Q: What does r2SCAN give for NiPtInSb in P3m1?
A: The unit cell volume is 224.4 Å³, the number of atoms in the cell is 12 and the volume per atom is 18.70 Å³.

Task: estimate the MACE-MPA-0+D3(BJ) (machine-learned potential) result for AlGaSb2 in Cm.
Answer: cell volume 690.0 Å³ and number of atoms in the cell 24

Q: What does PBEsol give for Ag2AuPd2Sn in P1?
A: The conventional cell volume is 99.39 Å³ and the number of atoms in the cell is 6.

Q: What does r2SCAN give for ScW3OsB5 in Cmcm?
A: The unit cell volume (40 atoms) is 420.0 Å³ and the volume per atom is 10.50 Å³.

Q: What does MACE-MPA-0 (machine-learned potential) give for HfZn2Zr in P4mm?
A: The volume of the unit cell is 74.26 Å³ and the number of atoms in the cell is 4.

Task: estimate the r2SCAN result for TiSnO4 in Pc.
Answer: volume of the unit cell 675.0 Å³, number of formula units Z 10 and volume per atom 11.25 Å³

Task: estimate the SevenNet-l3i5 (machine-learned potential) result for AlCo4Ga5Pt2 in I4/mmm.
Answer: volume of the unit cell 310.7 Å³, number of formula units Z 2 and volume per atom 12.94 Å³

Q: What does r2SCAN give for Ir2LaOs2Si4Sr in P4mm?
A: The unit cell volume is 177.6 Å³ and the number of atoms in the cell is 10.

Task: estimate the PBEsol result for AlInN2 in R-3m.
Answer: cell volume V (hexagonal axes) 125.1 Å³, number of formula units Z 3 and volume per atom 10.42 Å³

Q: What does r²SCAN+rVV10 give for BSnY3 in Pm-3m?
A: The unit-cell volume is 125.3 Å³ and the number of atoms in the cell is 5.

Q: What does PBEsol give for HfO7Pb3Sn in I4mm?
A: The cell volume (24 atoms) is 353.1 Å³ and the volume per atom is 14.71 Å³.

Q: What does r2SCAN give for stannite Cu2HgSiTe4 in I-42m?
A: The unit-cell volume is 448.2 Å³ and the number of formula units Z is 2.